{"formula": "In₀.₃₆₉Al₀.₆₃₁P", "sg": "F4̄3m, cubic", "case": "random alloy", "xc": "r2SCAN+rVV10", "average In–P bond length [Å]": 2.53, "average Al–P bond length [Å]": 2.38}
{"formula": "Mo₀.₆₃₉W₀.₃₆₁Se₂", "sg": "P6₃/mmc, hexagonal", "case": "random alloy", "xc": "r2SCAN+rVV10", "average Mo–Se bond length [Å]": 2.53, "average W–Se bond length [Å]": 2.53}
{"formula": "Fe0.75Ni0.25Si", "sg": "P213", "case": "random alloy", "xc": "r²SCAN", "⟨d_NN(Fe–Fe)⟩ [Å]": 2.72, "average Fe–Ni bond length [Å]": 2.72, "average Fe–Si bond length [Å]": 2.37, "⟨d_NN(Ni–Ni)⟩ [Å]": 2.70, "average Ni–Si bond length [Å]": 2.39}
{"formula": "Ca₂Ge₀.₃₇₅Si₀.₆₂₅O₄", "sg": "Pnma, orthorhombic", "case": "random alloy", "xc": "r²SCAN", "average Ge–O bond length [Å]": 1.76, "average Si–O bond length [Å]": 1.64}
{"formula": "Ta₀.₇₅Sc₀.₂₅B₂", "sg": "P6/mmm, hexagonal", "case": "random alloy", "xc": "r²SCAN", "average Ta–B bond length [Å]": 2.44, "average Sc–B bond length [Å]": 2.45}
{"formula": "MoS1.771Se0.229", "sg": "R3m", "case": "random alloy", "xc": "r2SCAN+rVV10", "average Mo–S bond length [Å]": 2.40, "average Mo–Se bond length [Å]": 2.52}
{"formula": "Mg₀.₇₅Mn₀.₂₅Se", "sg": "F4̄3m, cubic", "case": "random alloy", "xc": "r2SCAN+rVV10", "average Mg–Se bond length [Å]": 2.56, "average Mn–Se bond length [Å]": 2.54}
{"formula": "LuNb₀.₂₅Ta₀.₇₅O₄", "sg": "C2/c, monoclinic", "case": "random alloy", "xc": "r²SCAN", "average Nb–O bond length [Å]": 1.89, "average Ta–O bond length [Å]": 1.90}
{"formula": "Ta₀.₄₇₆Nb₁.₅₂₄C", "sg": "P3̄m1, trigonal", "case": "random alloy", "xc": "r²SCAN", "average Ta–C bond length [Å]": 2.19, "average Nb–C bond length [Å]": 2.20}
{"formula": "Sr₀.₂₅La₀.₇₅Al₄", "sg": "I4/mmm, tetragonal", "case": "random alloy", "xc": "r²SCAN", "average Sr–Al bond length [Å]": 3.47, "average La–Al bond length [Å]": 3.45}
{"formula": "InTa₀.₅Nb₀.₅O₄", "sg": "P2/c, monoclinic", "case": "random alloy", "xc": "r²SCAN", "average Ta–O bond length [Å]": 2.00, "average Nb–O bond length [Å]": 2.01}
{"formula": "CdGe0.5Si0.5P2", "sg": "I-42d", "case": "random alloy", "xc": "r²SCAN", "average Ge–P bond length [Å]": 2.33, "average Si–P bond length [Å]": 2.26}
{"formula": "Ga1.875Sc0.125O3", "sg": "C2/m", "case": "random alloy", "xc": "r²SCAN", "average Ga–O bond length [Å]": 1.94, "average Sc–O bond length [Å]": 2.02}
{"formula": "Y₀.₂₅In₀.₇₅TaO₄", "sg": "P2/c, monoclinic", "case": "random alloy", "xc": "r²SCAN", "average Y–O bond length [Å]": 2.26, "average In–O bond length [Å]": 2.18}
{"formula": "Zn₀.₁Cd₀.₉Te", "sg": "P6₃mc, hexagonal", "case": "random alloy", "xc": "r2SCAN+rVV10", "average Zn–Te bond length [Å]": 2.66, "average Cd–Te bond length [Å]": 2.82}
{"formula": "In1.5Sc4.5WO12", "sg": "R-3", "case": "random alloy", "xc": "r²SCAN", "average In–O bond length [Å]": 2.18, "average Sc–O bond length [Å]": 2.14}